At the r2SCAN+rVV10 level, Ba2YInS5 [Cmc2_1, orthorhombic] shows a high-frequency edge of the phonon DOS of 359 1/cm, a highest LO phonon frequency at Γ of 359 1/cm, an average phonon frequency of 172 1/cm, a Debye temperature from the mean phonon frequency of 329 K, a maximum phonon gap width Δω_max of 7 1/cm and a ZPE of 31.9 meV per atom. According to r2SCAN+rVV10, Na3Mg2UTe6 [C2/m] (remark: may be too low, without LO-TO splitting) has a high-frequency edge of the phonon DOS of 215 1/cm. According to DFT-r2SCAN, marcasite-type RuAs2 [Pnnm, orthorhombic] has a high-frequency edge of the phonon DOS of 311 1/cm, a highest LO phonon frequency at Γ of 311 1/cm, an average phonon frequency of 209 1/cm, a Debye temperature from the mean phonon frequency of 401 K, a maximum phonon gap width Δω_max of 0 1/cm and a ZPE of 38.9 meV per atom. According to DFT-r2SCAN, Sb2(SO4)3 [R-3, rhombohedral] has a high-frequency edge of the phonon DOS of 1276 1/cm and a highest LO phonon frequency at Γ of 1275 1/cm. At the r2SCAN+rVV10 level, BaGeSiS4 [P21/m] shows a high-frequency edge of the phonon DOS of 580 1/cm, a highest LO phonon frequency at Γ of 579 1/cm, an average phonon frequency of 224 1/cm, a Debye temperature from the mean phonon frequency of 429 K, a maximum phonon gap width Δω_max of 70 1/cm and a ZPE of 41.6 meV per atom. At the r2SCAN+U level, Mg2MnWO6 [R3, rhombohedral] shows a high-frequency edge of the phonon DOS of 807 1/cm, a highest LO phonon frequency at Γ of 805 1/cm, an average phonon frequency of 376 1/cm, a Debye temperature from the mean phonon frequency of 721 K and a ZPE of 69.9 meV per atom. At the r2SCAN+U level, Y2MnSbO7 [Imma] (remark: has imaginary modes; may be too low, without LO-TO splitting) shows a high-frequency edge of the phonon DOS of 782 1/cm. At the r2SCAN+U level, CuFeV2O7 [C2, monoclinic] shows a high-frequency edge of the phonon DOS of 955 1/cm, a highest LO phonon frequency at Γ of 928 1/cm, an average phonon frequency of 366 1/cm, a Debye temperature from the mean phonon frequency of 702 K, a maximum phonon gap width Δω_max of 121 1/cm and a ZPE of 68.1 meV per atom. According to r2SCAN+rVV10, Fr2BeTe2 [Ibam, orthorhombic] has a high-frequency edge of the phonon DOS of 433 1/cm. According to DFT-r2SCAN, stannite Cu2BeSnS4 has a high-frequency edge of the phonon DOS of 558 1/cm, a highest LO phonon frequency at Γ of 557 1/cm, an average phonon frequency of 240 1/cm, a Debye temperature from the mean phonon frequency of 461 K, a maximum phonon gap width Δω_max of 103 1/cm and a ZPE of 44.7 meV per atom. At the DFT-r2SCAN level, gamma-Mg2GeO4 shows a high-frequency edge of the phonon DOS of 807 1/cm, a highest LO phonon frequency at Γ of 807 1/cm, an average phonon frequency of 426 1/cm, a Debye temperature from the mean phonon frequency of 817 K, a maximum phonon gap width Δω_max of 103 1/cm and a ZPE of 79.2 meV per atom. According to r2SCAN+rVV10, MoOF4 [P2_1/c, monoclinic] has a high-frequency edge of the phonon DOS of 1092 1/cm, a highest LO phonon frequency at Γ of 1092 1/cm, an average phonon frequency of 342 1/cm, a Debye temperature from the mean phonon frequency of 657 K, a maximum phonon gap width Δω_max of 297 1/cm and a ZPE of 63.7 meV per atom. According to DFT-r2SCAN, MgZrTeO6 [P-31c, trigonal] has a high-frequency edge of the phonon DOS of 739 1/cm, a highest LO phonon frequency at Γ of 739 1/cm, an average phonon frequency of 386 1/cm, a Debye temperature from the mean phonon frequency of 741 K, a maximum phonon gap width Δω_max of 26 1/cm and a ZPE of 71.8 meV per atom. At the DFT-r2SCAN level, MgIn2P2 [P6_3/mmc, hexagonal] (remark: may be too low, without LO-TO splitting) shows a high-frequency edge of the phonon DOS of 320 1/cm. According to r2SCAN+U, ZnNiFe4O8 [R3m, rhombohedral] has a high-frequency edge of the phonon DOS of 664 1/cm, an average phonon frequency of 351 1/cm, a Debye temperature from the mean phonon frequency of 673 K, a maximum phonon gap width Δω_max of 0 1/cm, a ZPE of 65.2 meV per atom and a gravimetric heat capacity at constant volume (298 K) of 0.569 J/(g K). According to r2SCAN+U+rVV10, Fr3Fe2Cl9 [P63/mmc] has a high-frequency edge of the phonon DOS of 334 1/cm, a highest LO phonon frequency at Γ of 333 1/cm, an average phonon frequency of 141 1/cm, a Debye temperature from the mean phonon frequency of 270 K, a maximum phonon gap width Δω_max of 34 1/cm and a ZPE of 26.2 meV per atom.